Calculations on CuK2As in Cmcm, #63 with r²SCAN+rVV10 yield a cell volume V of 433.1 Å³, a number of atoms in the cell of 16 and a volume per atom of 27.07 Å³. Calculations on ordered Sr0.5Ca0.5Mg2 in P6_3mc, #186 with DFT (PBEsol) yield a cell volume V of 348.0 Å³ and a number of atoms in the cell of 12. Calculations on ordered AuBr0.5Cl0.5 in I4_1md, #109 with r²SCAN+D4 yield a cell volume V (16 atoms) of 424.6 Å³ and a volume per atom of 26.54 Å³. With DFT (PBEsol), we obtain for SiGe in P63/mmc a cell volume V of 72.94 Å³, a number of formula units Z of 2 and a volume per atom of 18.23 Å³. With r2SCAN meta-GGA, we obtain for ZnNi4Ca2As3 in P-4m2, #115 a cell volume V (Z = 1) of 158.8 Å³. Calculations on Ca4GdO(BO3)3 (calcium gadolinium oxoborate) in Cm, #8 with HSE06 hybrid DFT yield a cell volume V (Z = 2) of 452.5 Å³. With DFT (PBEsol), we obtain for Al3Sb2As in Cmcm, #63 a cell volume V of 514.5 Å³ and a number of formula units Z of 4. With MACE-MPA-0 (machine-learned potential), we obtain for Ga3AlP4 in P-43m, #215 a cell volume V of 166.9 Å³, a number of formula units Z of 1 and a volume per atom of 20.86 Å³. With r2SCAN meta-GGA, we obtain for Cd2SbAsS4Br2 in Cm, #8 a cell volume V (Z = 2) of 495.8 Å³. With DFT (PBEsol), we obtain for GaZnPdRu in F-43m, #216 a cell volume V of 215.7 Å³ and a number of atoms in the cell of 16. With r2SCAN meta-GGA, we obtain for GaY4SbS9 in Aea2, #41 a cell volume V of 2652 Å³, a number of atoms in the cell of 120 and a volume per atom of 22.10 Å³. With PET-OMAD-S+D3(BJ) (machine-learned potential), we obtain for HfTa2O7 in Pa-3 a cell volume V (Z = 4) of 763.1 Å³. With r2SCAN meta-GGA, we obtain for Ta2TiC3 in P-3m1, #164 a cell volume V (Z = 1) of 65.09 Å³. With PET-MAD-S 1.6 (machine-learned potential), we obtain for SnPt2AgSr in I-4m2, #119 a cell volume V (Z = 2) of 223.0 Å³. Calculations on K2GeF6 (potassium germanium fluoride) in Fm-3m, #225 with r²SCAN+rVV10 yield a cell volume V of 522.2 Å³, a number of formula units Z of 4 and a volume per atom of 14.50 Å³. With r²SCAN+rVV10, we obtain for InSbTe in Pnma a cell volume V of 401.0 Å³ and a number of atoms in the cell of 12. Calculations on VTi2N3 in P2_1/m, #11 with DFT (PBEsol) yield a cell volume V of 108.1 Å³ and a number of atoms in the cell of 12. With r2SCAN meta-GGA, we obtain for CsRbCu4Cl4I2 in Pm a cell volume V of 336.2 Å³ and a number of formula units Z of 1. Calculations on HfTiGe in I4/mmm with r2SCAN meta-GGA yield a cell volume V (Z = 4) of 211.5 Å³. With r2SCAN meta-GGA, we obtain for RuNbWTa in F-43m, #216 a cell volume V of 258.5 Å³ and a number of formula units Z of 4. Calculations on VTaN in P-3m1, #164 with OFR2 yield a cell volume V (Z = 2) of 71.20 Å³. Calculations on Ta7Mo in P4/mmm with DFT (PBEsol) yield a cell volume V of 138.5 Å³ and a number of formula units Z of 1. Calculations on TlO3Cl in R3m, #160 with HSE06 hybrid DFT (remark: doubtful: it relaxed to a cell whose proportions differ from the given one's by over 8%) yield a cell volume V (hexagonal axes, Z = 3) of 281.2 Å³. Calculations on MnRbAs in P4/nmm, #129 with r²SCAN+rVV10 yield a cell volume V of 156.3 Å³, a number of formula units Z of 2 and a volume per atom of 26.05 Å³. With PET-OMat-S (machine-learned potential), we obtain for Ti2Ba3S7 in I4/mmm, #139 a cell volume V (Z = 2) of 590.3 Å³ and a volume per atom of 24.59 Å³. Calculations on Ni3CoFe in I4mm, #107 with PET-OMat-S (machine-learned potential) yield a cell volume V of 109.7 Å³, a number of formula units Z of 2 and a volume per atom of 10.97 Å³. Calculations on HfSrCl6 in Fddd, #70 with DFT (PBE) yield a cell volume V of 2225 Å³, a number of formula units Z of 8 and a volume per atom of 34.76 Å³. With r²SCAN+rVV10, we obtain for AgBa2F6 in I4/mmm, #139 a cell volume V of 285.3 Å³ and a number of atoms in the cell of 18. With DFT-LDA, we obtain for ZnMg3Se4 in Cm, #8 a cell volume V of 397.5 Å³, a number of formula units Z of 2 and a volume per atom of 24.85 Å³. With r2SCAN meta-GGA, we obtain for HgTa2C in P6_3/mmc, #194 a cell volume V of 123.2 Å³ and a number of atoms in the cell of 8. Calculations on Hg3Tl2Se4 in C2/c, #15 with r2SCAN meta-GGA yield a cell volume V (Z = 4) of 1053 Å³. With DFT (PBEsol), we obtain for Cu3Ga3SiSe8 in P-4 a cell volume V of 329.1 Å³, a number of atoms in the cell of 15 and a volume per atom of 21.94 Å³.